- ScNi2In2 (space group P4/nmm): r²SCAN average Bader volume of Sc 13.0 Å³, average Bader volume of Ni 17.5 Å³, average Bader volume of In 21.2 Å³
- MgSnF4 (space group Cmc21): r²SCAN average Bader volume of Mg 4.6 Å³, average Bader volume of Sn 21.4 Å³, average Bader volume of F 14.4 Å³
- In5CrSr (space group P4/mmm): r²SCAN average Bader volume of Sr 18.9 Å³, average Bader volume of Cr 16.3 Å³, average Bader volume of In 29.2 Å³
- LiBaBS3 (space group P21/c): r²SCAN average Bader volume of Li 3.6 Å³, average Bader volume of Ba 26.7 Å³, average Bader volume of B 4.4 Å³, average Bader volume of S 31.7 Å³
- Sc5Ge2Bi2 (space group Cmce): r²SCAN average Bader volume of Sc 12.6 Å³, average Bader volume of Ge 30.2 Å³, average Bader volume of Bi 41.0 Å³
- CsAgBiBr6 (space group C2): r2SCAN+rVV10 average Bader volume of Cs 40.5 Å³, average Bader volume of Ag 18.4 Å³, average Bader volume of Bi 22.3 Å³, average Bader volume of Br 40.8 Å³
- Ga9Zr2Hf (space group P4/mmm): r²SCAN average Bader volume of Hf 14.9 Å³, average Bader volume of Zr 14.8 Å³, average Bader volume of Ga 17.7 Å³
- Ga3AgPd5 (space group P63/mcm): r²SCAN average Bader volume of Pd 16.5 Å³, average Bader volume of Ag 15.3 Å³, average Bader volume of Ga 12.2 Å³
- Pt3PdV12 (space group Pmmm): r²SCAN average Bader volume of V 11.0 Å³, average Bader volume of Pd 20.2 Å³, average Bader volume of Pt 22.6 Å³
- PdSi4P4 (space group P1): r²SCAN average Bader volume of Pd 19.8 Å³, average Bader volume of Si 11.0 Å³, average Bader volume of P 24.5 Å³
- Ca3La3B5O15 (space group P63mc): r²SCAN average Bader volume of Ca 11.0 Å³, average Bader volume of La 17.5 Å³, average Bader volume of B 1.6 Å³, average Bader volume of O 14.2 Å³
- Sn2Au5Ba (space group Immm): r²SCAN average Bader volume of Ba 26.5 Å³, average Bader volume of Au 24.0 Å³, average Bader volume of Sn 20.9 Å³
- Co4Ti3As4 (space group Pm): r²SCAN average Bader volume of Ti 10.1 Å³, average Bader volume of Co 12.5 Å³, average Bader volume of As 19.3 Å³
- Zr3NiAu2Zn3 (space group P-62m): r²SCAN average Bader volume of Zr 14.3 Å³, average Bader volume of Ni 16.0 Å³, average Bader volume of Au 25.3 Å³, average Bader volume of Zn 15.5 Å³
- SnZrHf2N (space group Cmcm): r²SCAN average Bader volume of Hf 16.1 Å³, average Bader volume of Zr 16.0 Å³, average Bader volume of Sn 28.4 Å³, average Bader volume of N 12.3 Å³
- Ca4Rh7Sb6 (space group Im-3m): r²SCAN average Bader volume of Ca 12.5 Å³, average Bader volume of Rh 20.4 Å³, average Bader volume of Sb 23.7 Å³